Calculated properties

We ran r2SCAN+D3(BJ) on a neutral La vacancy in LaYSc2O6 in Pmn21 (40-atom cell) and found that its total magnetization of the cell is 3 μB and its highest spin magnetic moment among all atomic sites is 0.659 μB. We ran r2SCAN+D3(BJ) on SeOCl2 in P21/m (at 1 GPa) and found that its maximum first-shell Se–neighbour separation r_max is 1.610 Å and its relative change in volume ΔV/V0 is -7.402 %.